compound, symmetry, theory, cell volume [Å³], number of atoms in the cell
RhZn₂Ga, #11, DFT-r2SCAN, 112.1, 8